Calculated properties

At the r²SCAN level, ZnAg$_5$Li$_6$ (space group C2/m) shows an orbital-resolved DOS at E$_F$ for Ag 4d (eV⁻¹ per Ag atom) of 0.028 and an orbital-resolved DOS at E$_F$ for Zn 3d (eV⁻¹ per Zn atom) of 0.004.
At the r²SCAN level, Al$_2$Pt$_9$W (space group P4/mmm) shows an Im ε$_{inter}$ at ħω = 0.5 eV of 51, an Im ε$_{inter}$ at ħω = 0.75 eV of 35, an Im ε$_{inter}$ at ħω = 1 eV of 30, an Im ε$_{inter}$ at ħω = 1.25 eV of 37, an Im ε$_{inter}$ at ħω = 1.5 eV of 37 and an Im ε$_{inter}$ at ħω = 2 eV of 39.